First-principles data

When orthorhombic CoNiGe₂ in Pmn2₁, no. 31 is calculated with DFT-PBE, the conventional cell volume (8 atoms) is 107.8 Å³.